DFT results

amorphous Zn64In18Sn18 oxide
functional: r²SCAN+rVV10
remark: a learned potential made the glass
mean Born effective charge (BEC) on indium atoms: 3.22 e
mean Born effective charge (BEC) on oxygen atoms: -2.09 e
mean Born effective charge (BEC) on tin atoms: 3.94 e
mean Born effective charge (BEC) on zinc atoms: 2.15 e

rhombohedral Al3ZnSc4 (space group #166)
functional: r2SCAN
incompressibility: 82 GPa

delafossite silver indium oxide (space group #166)
functional: LDA
incompressibility: 136 GPa

monoclinic NbScLaNaO6 (space group #12)
functional: r2SCAN
electric field gradient Vzz at Na: -1.10 ×10²¹ V/m²
η of the EFG at Na: 0.08
Na quadrupolar coupling constant CQ (absolute value): 2.77 MHz
max. NQR freq. (Na): 1.38 MHz
electric field gradient Vzz at La: -14.1 ×10²¹ V/m²
η of the EFG at La: 0.50

rhombohedral PbCuH6 (space group #166)
functional: vdW-DF-cx
remark: doubtful: it includes the strain energy of another functional's geometry
ΔHf: 0.42 eV/atom

monoclinic Pu2PbKCl8 (space group #10)
functional: r²SCAN+U
current spin polarization: 100 %

PbCl2-type BaBrCl (space group Pnma)
functional: r²SCAN+rVV10
dNN(Ba–Cl): 3.15 Å
dNN(Ba–Br): 3.20 Å

monoclinic SrTeO4 (strontium tellurate) (space group #13)
functional: r2SCAN
me*: 0.58 mₑ

tetragonal Sn2RhCoLa (space group #129)
functional: r2SCAN
abs(m_spin) on Co (SOC): 1.28 μ_B

tetragonal Ru5ZrHf2B2 (space group #127)
functional: r2SCAN
real part of the dielectric function at 633 nm: 17
imaginary part of the dielectric function at 633 nm: 19

tetragonal In4NiMg (space group #140)
functional: r2SCAN
In quadrupolar coupling constant CQ (absolute value): 120 MHz
max. NQR freq. (In): 18.6 MHz

DyCoC2 (space group Amm2)
functional: r2SCAN
single-crystal elastic constant C44: 150 GPa
single-crystal elastic constant C55: 89.4 GPa
single-crystal elastic constant C66: 89.5 GPa

hexagonal MoW3S8 (space group #187)
functional: r²SCAN+rVV10
average vibrational frequency of the tungsten atoms: 177 cm-1
average vibrational frequency of the molybdenum atoms: 247 cm-1
average vibrational frequency of the sulfur atoms: 334 cm-1

rhombohedral VCaNa2Cl6 (space group #146)
functional: r²SCAN + SOC
mL(V) with spins along the c direction: -0.025 μ_B
orbital contribution to the V magnetic moment with spins oriented along the a axis: -0.025 μ_B

orthorhombic GeSSe (space group #25), 2D sheet, 3-layer-thick film
functional: LDA
cleaving energy: 0.23 J/m2

cubic SrF2(111) on orthorhombic Ag2BaSnS4(010)
functional: r²SCAN+rVV10
work of interfacial separation: 0.32 J/m2
closest atomic contact across the interface: 2.74 Å
interface dipole potential: -0.55 eV